Calculated properties

When EuRh2P2 in I4/mmm is calculated with r2SCAN, the real part of the dielectric constant at a wavelength of 633 nm is -0.61 and the ε″(633 nm) is 16.
When europium yttrium fluoride (EuYF5) in #15 is calculated with r2SCAN, the VBM offset between the two spin channels is 6.55 eV and the opposite-spin conduction band edge above the CBM is 0.19 eV.
We ran r2SCAN on strontium copper silicide (SrCu3Si) in #129 (remark: metallic, and in good metals electrons carry most of the heat) and found that its Pugh's ratio B/G is 2.67, its speed of longitudinal sound waves is 4.60 km/s, its S-wave velocity VS is 2.30 km/s, its average elastic wave velocity vm is 2.58 km/s, its Debye temperature TD is 296 K and its lower limit of lattice thermal conductivity is 0.76 W/m·K.
We ran PBEsol on intermetallic ScRhCd4 in #216 and found that its Poisson's ratio (Voigt–Reuss–Hill average) is 0.300, its speed of sound (longitudinal, polycrystalline) is 4.336 km/s, its aggregate shear-wave velocity VS is 2.317 km/s and its elastic-constant Debye temperature TD is 289.6 K.
When C12H14O7 in #4 is calculated with r2SCAN+rVV10, the effective mass of holes in the a direction is 7.6 m_e.
We ran r2SCAN+rVV10 with HSE06 band edges on a tellurium-on-germanium antisite defect (Te_Ge) in GeTe4Y4 in #12 (remark: further charges may be stable; Its formation energy is below zero at every Fermi level, so either the crystal takes up this defect in bulk, or a competing phase that would limit it isn't listed) and found that its transition level ε(+/2+) measured from the VBM is 0.14 eV, its transition level ε(+/2+) measured down from the CBM is 0.03 eV, its transition level ε(0/+) measured from the VBM is 0.17 eV and its transition level ε(0/+) measured down from the CBM is 0.01 eV.
When n-type conduction in copper cadmium gallium sulfide (CuCdGaS3) in #8 is calculated with HSE06 + spin-orbit coupling, the thermopower S with 1e+18 carriers/cm³ at 900 K is -422 μV/K, the thermopower S with 1e+19 carriers/cm³ at 900 K is -232 μV/K and the thermopower S with 1e+20 carriers/cm³ at 900 K is -88 μV/K.
We ran r2SCAN on a neutral germanium vacancy (V_Ge) in B20 FeGe (at the Ge-rich extreme) (remark: ends as Fe on Ge's site beside a vacancy of Fe) and found that its E_f (unrelaxed) is 1.32 eV and its change in net magnetisation is 1.2 μB.
When intermetallic Zr2Ta3Ru in #194 is calculated with r2SCAN, the G is 75.2 GPa, the modulus of elasticity is 198 GPa, the negative ratio of transverse to axial strain is 0.32, the ρ is 11.9 g/cc, the bulk modulus B is 179 GPa and the universal anisotropy index A^U is 0.09.
When H-type La2O7Si2 in #2 is calculated with r2SCAN, the elastic stiffness constant C11 is 199 GPa, the elastic stiffness constant C12 is 43.3 GPa, the elastic stiffness constant C13 is 56.3 GPa, the elastic stiffness constant C22 is 177 GPa, the elastic stiffness constant C23 is 53.7 GPa and the elastic stiffness constant C33 is 196 GPa.
We ran r2SCAN on intermetallic Y2RhPtIn4 in #38 and found that its ε2 at 0.5 eV excluding the intraband (Drude) term is 40, its ε2 at 0.75 eV excluding the intraband (Drude) term is 35, its ε2 at 1 eV excluding the intraband (Drude) term is 26, its ε2 at 1.25 eV excluding the intraband (Drude) term is 21, its ε2 at 1.5 eV excluding the intraband (Drude) term is 22 and its ε2 at 2 eV excluding the intraband (Drude) term is 18.
We ran r2SCAN on tin selenide (SnSe2) in #122 and found that its refractive index n⊥ for polarisation normal to c is 2.594 and its n (E ∥ c) is 2.731. In the lab, SnSe2 (P-3m1) shows a refractive index of 3.26 (in the basal plane) and a refractive index of 2.88 (along c).